DFT results

At the LDA level, C40 VSi2 [P6422] shows a unit cell volume of 110.3 Å³ and a number of formula units Z of 3.